| compound | symmetry | functional | remark | result |
|---|---|---|---|---|
| BiSbO4 | P-4m2 | r²SCAN | - | cell volume (Z = 1) 76.73 Å³; volume per atom 12.79 Å³ |
| Mg7ZnGe4 | P-43m | r²SCAN | - | volume of the unit cell 251.7 Å³; number of formula units Z 1; volume per atom 20.98 Å³ |
| NaMnVSe3 | P21/m | r²SCAN | - | cell volume V (12 atoms) 268.9 Å³; volume per atom 22.41 Å³ |
| InSbTe4 | C2/m | SevenNet-l3i5 (machine-learned potential) | - | volume of the conventional unit cell 382.4 Å³; number of atoms in the cell 12; volume per atom 31.86 Å³ |
| willemite-II silicon nitride | - | rev-vdW-DF2 | - | unit cell volume 272.9 Å³; number of formula units Z 4 |
| MgLaAg2Hg2 | P-3m1 | r²SCAN | - | volume of the unit cell 139.4 Å³; number of formula units Z 1 |
| AgTaO3 | R3c | PBEsol | - | cell volume (hexagonal axes, Z = 6) 358.9 Å³ |
| Cu5Zn2 | C2/m | PBEsol | - | unit-cell volume 167.2 Å³; number of atoms in the cell 14 |
| Mo2Mn2VCo | C2/m | SG4 | - | unit cell volume 147.8 Å³; number of formula units Z 2 |
| Li2SeO4·H2O | P21 | r²SCAN | - | cell volume 223.4 Å³; number of atoms in the cell 20 |
| ordered W0.75Mo0.25SeTe0.5S0.5 | Pm | PET-OMat-S+D3(BJ) (machine-learned potential) | - | volume of the unit cell (12 atoms) 245.9 Å³ |
| Ti10Hg7N6 | P63/mmc | r²SCAN | - | unit cell volume (46 atoms) 657.3 Å³ |
| Ca8RhPt2 | Cm | r²SCAN | - | cell volume V (Z = 2) 652.7 Å³; volume per atom 29.67 Å³ |
| ScCu4Ga | F-43m | PBEsol | - | unit cell volume (24 atoms) 321.1 Å³; volume per atom 13.38 Å³ |
| Bi5Cu2O12 | C2/m | r²SCAN | - | cell volume V (38 atoms) 508.4 Å³ |
| InGaO3 | Ibca | r²SCAN | - | conventional cell volume 918.4 Å³; number of formula units Z 16; volume per atom 11.48 Å³ |
| KCoO2 | P41212 | r2SCAN+U | - | cell volume V 252.0 Å³; number of formula units Z 4 |
| Sr2CaAu4Ga3 | P-4m2 | r²SCAN | - | unit cell volume 232.1 Å³; number of formula units Z 1; volume per atom 23.21 Å³ |
| magnesium molybdate | C2/c | r2SCAN+D3(BJ)-ATM | - | unit cell volume (24 atoms) 282.9 Å³; volume per atom 11.79 Å³ |
| PtAl3 | Cmcm | SevenNet-0 (machine-learned potential) | doubtful: it relaxed to a cell whose proportions differ from the given one's by over 8% | unit cell volume (16 atoms) 256.7 Å³ |
| InBNP | R3m | PET-OMat-S (machine-learned potential) | - | unit cell volume (hexagonal axes) 169.4 Å³; number of atoms in the cell 12 |
| wurtzite indium(III) antimonide | P63mc | PET-OMat-S+D3(BJ) (machine-learned potential) | - | volume of the unit cell 140.5 Å³; number of formula units Z 2 |
| Ta4WCN4 | P3m1 | LDA | - | cell volume V 104.9 Å³; number of formula units Z 1 |
| L12 LaSn3 | Pm-3m | r²SCAN | - | unit cell volume (Z = 1) 110.8 Å³ |